Simulation summary

We ran r2SCAN+U on axinite-(Fe) (Ca₂FeAl₂HSi₄BO₁₆) and found that its single-crystal elastic constant C45 is 2.5 GPa, its single-crystal elastic constant C46 is 8.6 GPa and its single-crystal elastic constant C56 is 7.7 GPa.
We ran r²SCAN on Mg₂TiTa₂N₆ (C2/m, #12) and found that its single-crystal elastic constant C44 is 32.8 GPa, its single-crystal elastic constant C55 is 88.5 GPa, its single-crystal elastic constant C66 is 183 GPa, its single-crystal elastic constant C15 is 7.7 GPa, its single-crystal elastic constant C25 is -18.7 GPa and its single-crystal elastic constant C35 is -6.1 GPa.
We ran r²SCAN on Ir₂CuGe (Fm-3m, #225) and found that its single-crystal elastic constant C11 is 358 GPa, its single-crystal elastic constant C12 is 216 GPa and its single-crystal elastic constant C44 is 91.7 GPa.
When C₁₄H₁₁LiO₄ (P-1, #2) is calculated with r2SCAN+rVV10, the single-crystal elastic constant C24 is 2.5 GPa, the single-crystal elastic constant C25 is 2.3 GPa, the single-crystal elastic constant C26 is 2.3 GPa, the single-crystal elastic constant C34 is 8.4 GPa, the single-crystal elastic constant C35 is -2.2 GPa and the single-crystal elastic constant C36 is -1.1 GPa.
We ran r²SCAN on Na₂Ba₆Si₄O₁₅ (P2₁/c, #14) and found that its single-crystal elastic constant C44 is 39.3 GPa, its single-crystal elastic constant C55 is 43.0 GPa, its single-crystal elastic constant C66 is 47.7 GPa, its single-crystal elastic constant C15 is 4.6 GPa, its single-crystal elastic constant C25 is 4.6 GPa and its single-crystal elastic constant C35 is 1.4 GPa.
When LiAgSO₄ (I-4, #82) is calculated with r²SCAN, the single-crystal elastic constant C11 is 66.1 GPa, the single-crystal elastic constant C12 is 37.8 GPa, the single-crystal elastic constant C13 is 44.6 GPa, the single-crystal elastic constant C33 is 58.3 GPa, the single-crystal elastic constant C44 is 11.8 GPa and the single-crystal elastic constant C66 is 13.3 GPa.
We ran r²SCAN on La₂AgZn₄Al₃ (P-4m2, #115) and found that its single-crystal elastic constant C11 is 140 GPa, its single-crystal elastic constant C12 is 28.6 GPa, its single-crystal elastic constant C13 is 61.0 GPa, its single-crystal elastic constant C33 is 115 GPa, its single-crystal elastic constant C44 is 49.5 GPa and its single-crystal elastic constant C66 is 38.8 GPa.
When Al2Si2O5(OH)4 (P1) is calculated with r2SCAN+rVV10, the single-crystal elastic constant C45 is 1.2 GPa, the single-crystal elastic constant C46 is -0.7 GPa and the single-crystal elastic constant C56 is 1.2 GPa.
We ran r²SCAN on Ca2Ti6O11N2 (Cm) and found that its single-crystal elastic constant C44 is 70.5 GPa, its single-crystal elastic constant C55 is 43.9 GPa, its single-crystal elastic constant C66 is 42.5 GPa, its single-crystal elastic constant C15 is 3.6 GPa, its single-crystal elastic constant C25 is 5.5 GPa and its single-crystal elastic constant C35 is 16.0 GPa.
We ran r²SCAN on Sc6As5Se (C2/m) and found that its single-crystal elastic constant C11 is 172 GPa, its single-crystal elastic constant C12 is 45.7 GPa, its single-crystal elastic constant C13 is 56.8 GPa, its single-crystal elastic constant C22 is 173 GPa, its single-crystal elastic constant C23 is 57.4 GPa and its single-crystal elastic constant C33 is 161 GPa.
When PrB₂C₂ (P4/mbm, #127) is calculated with r²SCAN, the single-crystal elastic constant C11 is 458 GPa, the single-crystal elastic constant C12 is 178 GPa, the single-crystal elastic constant C13 is 57.2 GPa, the single-crystal elastic constant C33 is 223 GPa, the single-crystal elastic constant C44 is 99.1 GPa and the single-crystal elastic constant C66 is 181 GPa.
We ran r²SCAN on ScTaNb4 (P-1) and found that its single-crystal elastic constant C11 is 221 GPa, its single-crystal elastic constant C12 is 101 GPa, its single-crystal elastic constant C13 is 119 GPa, its single-crystal elastic constant C22 is 201 GPa, its single-crystal elastic constant C23 is 115 GPa and its single-crystal elastic constant C33 is 184 GPa.